Simulation summary

At the HSE level, cubic K2MgMnF6 [Fm-3m] shows a sizes of the largest moments within atomic spheres (Mn) of 4.26 μB. At the r²SCAN level, rhombohedral Ti6InC [R-3] shows an elastic constant (C11) of 210 GPa, an elastic constant (C12) of 79.0 GPa, an elastic constant (C13) of 79.6 GPa, an elastic constant (C33) of 233 GPa, an elastic constant (C44) of 63.0 GPa and an elastic constant (C14) of 8.0 GPa. According to rVV10, SbP5 [P21/m] has a density of states within about 0.4 eV of the Fermi level of 0.130 states/eV per atom. At the r2SCAN with HSE06 band edges level, a Se-on-S substitution in triclinic Bi3In4S10 [P-1] (Wyckoff 2i, x = 0.37, y = 0.52, z = 0.9, growth conditions giving the defect its lowest formation energy) shows a formation energy with Fermi level in mid gap of -0.01 eV. According to HSE, a complex of a substitutional Be atom and a substitutional Mg atom in diamond (C) has a binding energy (positive if they attract) (Fermi level at the valence band's top) of 5.61 eV, a binding energy (positive if they attract) (Fermi level at mid-gap) of 4.48 eV, a binding energy (positive if they attract) (Fermi level at the conduction band's bottom) of -1.08 eV and a binding energy (positive if they attract) (between neutral defects) of 6.65 eV. At the SCAN+rVV10 level, rhombohedral Cu3TaS3Te [R3m] (uniaxial ε_[1-100] = +2%, ε⊥ = 0) shows a calculated band gap of 1.76 eV. According to r²SCAN, orthorhombic CaRh2O4 [Pnma] has a formation energy of -1.67 eV/atom. At the r2SCAN with HSE06 band edges level, a C-on-N substitution in tetragonal Sr2ZnN2 [I4/mmm] (in the growth limit that most favours this defect) (remark: further charges may be stable) shows a formation energy with Fermi level in mid gap of 2.77 eV. At the r²SCAN level, orthorhombic LiCuZn6 [Pmm2] shows a states at the Fermi level of 0.21 per eV per atom. At the r²SCAN level, tetragonal LaBi2O4Se [P4/mmm] shows a plasma frequency of 2.02 eV, a rms Fermi velocity of 3.96 ×10⁵ m/s, a resistivity times mean free path of 52.8 ×10⁻¹⁶ Ω m², a lowest plasma frequency of 0.85 eV, a highest plasma frequency of 2.41 eV and a resistivity times mean free path along best axis of 39.1 ×10⁻¹⁶ Ω m². According to CHGNet 0.3.0 (machine-learned potential), RbNiAsF6 [P3] (on the lattice of RbNiSbF6) has a lowest optical phonon at the zone centre (negative if imaginary) of 36.24 cm⁻¹. At the r²SCAN level, tetragonal TiPt5P [P4/mmm] (remark: metallic, and in good metals electrons carry most of the heat) shows an electronic thermal conductivity by Wiedemann Franz at 300 K of 12 W/(m K), a bulk over shear modulus of 3.49, a longitudinal sound speed of 4.49 km/s, a transverse sound speed of 2.04 km/s, a mean sound speed of 2.31 km/s, a Debye temperature of 277 K and a minimum lattice thermal conductivity of 0.78 W/(m K). At the r2SCAN+rVV10 with HSE06 band edges level, a Eu-on-Na substitution in orthorhombic Na2PbI4 [Cmmm] shows a zero phonon line (hole capture at charge -1) of 2.77 eV, a relaxation energy (hole capture at charge -1) of 0.65 eV, a mean phonon energy (hole capture at charge -1) of 9 meV, a lower bound on the Huang Rhys factor (hole capture at charge -1) of 74.7, a classical barrier to nonradiative capture (hole capture at charge -1) of 1.75 eV and an emission peak if radiative (hole capture at charge -1) of 2.13 eV. At the r²SCAN level, a (111)-oriented Heusler Pd2HfAl surface (top layer Al, then Pd) shows a work function of 4.30 eV. At the r2SCAN+DMFT at 600 K with a fixed double counting, paramagnetic level, rhombohedral Sr3Ni3Ga4 [R3m] shows a paramagnet's gap by DMFT of 0.0 eV and a mass enhancement by DMFT of 1.12. At the PET-OMAD-S (machine-learned potential) level, TiPt3Cu2 [Cmmm] shows a formation energy of -0.60 eV/atom.